Computed values

| Formula | Symmetry | Theory | Remark | Result |
|---|---|---|---|---|
| ordered TiSe₀.₅S₀.₅ | Pmm2 | GGA-PBE | - | unit cell volume 64.64 Å³; number of atoms in the cell 4; volume per atom 16.16 Å³ |
| cubic perovskite AlLaO₃ | - | r²SCAN | - | conventional cell volume (Z = 1) 54.17 Å³ |
| CdMgTe2 | P3m1 | GGA-PBE | - | unit-cell volume 141.5 Å³; number of formula units Z 1 |
| GaVO4 | I-4 | r2SCAN+U | - | unit-cell volume (Z = 2) 232.9 Å³ |
| CoBaOSe | Cmcm | GGA-PBE | - | unit cell volume (Z = 4) 333.0 Å³ |
| Nb₂ScLiO₆ | P4/mmm | MACE-MPA-0 (machine-learned potential) | - | unit cell volume (Z = 1) 126.8 Å³; volume per atom 12.68 Å³ |
| Ga₂YN₃ | P-3m1 | GGA-PBEsol | - | volume of the unit cell 66.23 Å³; number of atoms in the cell 6 |
| ZnPdZr₄ | I422 | r²SCAN | - | unit cell volume 240.7 Å³; number of formula units Z 2 |
| AlIrTaLi | F-43m | GGA-PBEsol | - | unit cell volume 227.7 Å³; number of atoms in the cell 16 |
| PdRu | Pm-3m | r²SCAN | - | unit cell volume 28.89 Å³; number of atoms in the cell 2 |
| BrF | P2₁2₁2₁ | r2SCAN+rVV10 | - | conventional cell volume 350.6 Å³; number of formula units Z 8 |
| LaMnSiF | P4/nmm | r²SCAN | - | cell volume (Z = 2) 146.1 Å³; volume per atom 18.26 Å³ |
| La₃SbBiAs | C2/c | r2SCAN+SOC | - | volume of the unit cell 812.7 Å³; number of atoms in the cell 24 |
| GaInAsSb | P3m1 | GGA-PBEsol | - | conventional cell volume 114.1 Å³; number of formula units Z 1 |
| ZrSi₆ | Cmcm | r²SCAN | - | volume of the unit cell 542.9 Å³; number of atoms in the cell 28; volume per atom 19.39 Å³ |
| Au₂CuV | I-4m2 | MACE-MPA-0 (machine-learned potential) | not the ground state | cell volume (8 atoms) 125.5 Å³ |